DFT results

LiBeAs (#129), conduction-band electrons / r2SCAN with spin–orbit coupling / 300 K Seebeck coefficient when doped to 1e+18 carriers per cubic centimeter -403 μV/K / 300 K Seebeck coefficient when doped to 1e+19 carriers per cubic centimeter -212 μV/K / 300 K Seebeck coefficient when doped to 1e+20 carriers per cubic centimeter -68 μV/K / 300 K Seebeck coefficient when doped to 1e+21 carriers per cubic centimeter -67 μV/K
AlSnSe (R-3m), holes / r2SCAN with spin–orbit coupling (remark: The undoped crystal's own electrons and holes change the coefficient by 10 μV/K or more up to 10²⁰ per cm³ at 300 K, up to 10²⁰ at 600 K and up to 10²¹ at 900 K, and the second set's often at heavier doping and lower temperature too. Those values, of which some even have their sign reversed, hang on the overlap, and on giving electrons and holes the same relaxation time. r2SCAN can close a real gap. HSE06 gives these bands no gap) / 300 K Seebeck coefficient when doped to 1e+18 carriers per cubic centimeter 2 μV/K
Sn$_{2}$SiF$_{8}$ (#12), conduction-band electrons / HSE06 with spin–orbit coupling / 300 K Seebeck coefficient when doped to 1e+18 carriers per cubic centimeter -670 μV/K / 300 K Seebeck coefficient when doped to 1e+19 carriers per cubic centimeter -472 μV/K / 300 K Seebeck coefficient when doped to 1e+20 carriers per cubic centimeter -276 μV/K / 300 K Seebeck coefficient when doped to 1e+21 carriers per cubic centimeter -93 μV/K
Bi$_{2}$Ge$_{3}$O$_{9}$ (#176), conduction-band electrons / HSE06 with spin–orbit coupling / 300 K Seebeck coefficient when doped to 1e+18 carriers per cubic centimeter -531 μV/K / 300 K Seebeck coefficient when doped to 1e+19 carriers per cubic centimeter -335 μV/K / 300 K Seebeck coefficient when doped to 1e+20 carriers per cubic centimeter -162 μV/K / 300 K Seebeck coefficient when doped to 1e+21 carriers per cubic centimeter -61 μV/K
SrHfO$_{3}$ (#63), conduction-band electrons / HSE06 with spin–orbit coupling / 300 K Seebeck coefficient when doped to 1e+18 carriers per cubic centimeter -447 μV/K / 300 K Seebeck coefficient when doped to 1e+19 carriers per cubic centimeter -254 μV/K / 300 K Seebeck coefficient when doped to 1e+20 carriers per cubic centimeter -96 μV/K / 300 K Seebeck coefficient when doped to 1e+21 carriers per cubic centimeter -41 μV/K
Ba$_{8}$SrB$_{6}$N$_{12}$ (#221), conduction-band electrons / HSE06 with spin–orbit coupling / 300 K Seebeck coefficient when doped to 1e+18 carriers per cubic centimeter -380 μV/K / 300 K Seebeck coefficient when doped to 1e+19 carriers per cubic centimeter -194 μV/K / 300 K Seebeck coefficient when doped to 1e+20 carriers per cubic centimeter -76 μV/K / 300 K Seebeck coefficient when doped to 1e+21 carriers per cubic centimeter -49 μV/K
BiAsSe$_{3}$ (#11), conduction-band electrons / r2SCAN with spin–orbit coupling (remark: The undoped crystal's own electrons and holes change the coefficient by 10 μV/K or more up to 10¹⁸ per cm³ at 300 K, up to 10¹⁹ at 600 K and up to 10²⁰ at 900 K, and the second set's often at heavier doping and lower temperature too. Those values, of which some even have their sign reversed, hang on the gap, and on giving electrons and holes the same relaxation time. r2SCAN usually makes a gap too narrow. HSE06 gives these bands a gap of 0.30 eV) / 300 K Seebeck coefficient when doped to 1e+18 carriers per cubic centimeter -258 μV/K / 300 K Seebeck coefficient when doped to 1e+19 carriers per cubic centimeter -226 μV/K / 300 K Seebeck coefficient when doped to 1e+20 carriers per cubic centimeter -121 μV/K / 300 K Seebeck coefficient when doped to 1e+21 carriers per cubic centimeter -24 μV/K
K2ZnSi2O6 (C2221), holes / r2SCAN with spin–orbit coupling (remark: The holes are so heavy that they may hop rather than move in bands, which the calculation assumes) / 300 K Seebeck coefficient when doped to 1e+18 carriers per cubic centimeter 738 μV/K / 300 K Seebeck coefficient when doped to 1e+19 carriers per cubic centimeter 540 μV/K / 300 K Seebeck coefficient when doped to 1e+20 carriers per cubic centimeter 344 μV/K / 300 K Seebeck coefficient when doped to 1e+21 carriers per cubic centimeter 161 μV/K
Cu$_{2}$MgSiSeS$_{3}$ (#8), conduction-band electrons / HSE06 with spin–orbit coupling / 300 K Seebeck coefficient when doped to 1e+18 carriers per cubic centimeter -319 μV/K / 300 K Seebeck coefficient when doped to 1e+19 carriers per cubic centimeter -141 μV/K / 300 K Seebeck coefficient when doped to 1e+20 carriers per cubic centimeter -41 μV/K
Y$_{3}$GaC (#221), hole carriers / r2SCAN with spin–orbit coupling (remark: The undoped crystal's own electrons and holes change the coefficient by 10 μV/K or more up to 10²⁰ per cm³ at 300 K, up to 10²⁰ at 600 K and up to 10²¹ at 900 K, and the second set's often at heavier doping and lower temperature too. Those values, of which some even have their sign reversed, hang on the overlap, and on giving electrons and holes the same relaxation time. r2SCAN can close a real gap. HSE06 gives these bands no gap) / 300 K Seebeck coefficient when doped to 1e+18 carriers per cubic centimeter -34 μV/K / 300 K Seebeck coefficient when doped to 1e+19 carriers per cubic centimeter -30 μV/K / 300 K Seebeck coefficient when doped to 1e+20 carriers per cubic centimeter 18 μV/K / 300 K Seebeck coefficient when doped to 1e+21 carriers per cubic centimeter 57 μV/K
Bi$_{3}$NbO$_{7}$ (#20), conduction-band electrons / r2SCAN with spin–orbit coupling / 300 K Seebeck coefficient when doped to 1e+18 carriers per cubic centimeter -483 μV/K / 300 K Seebeck coefficient when doped to 1e+19 carriers per cubic centimeter -293 μV/K / 300 K Seebeck coefficient when doped to 1e+20 carriers per cubic centimeter -154 μV/K / 300 K Seebeck coefficient when doped to 1e+21 carriers per cubic centimeter -71 μV/K
SrSbF$_{5}$ (#57), hole carriers / r2SCAN with spin–orbit coupling / 300 K Seebeck coefficient when doped to 1e+18 carriers per cubic centimeter 656 μV/K / 300 K Seebeck coefficient when doped to 1e+19 carriers per cubic centimeter 458 μV/K / 300 K Seebeck coefficient when doped to 1e+20 carriers per cubic centimeter 263 μV/K / 300 K Seebeck coefficient when doped to 1e+21 carriers per cubic centimeter 87 μV/K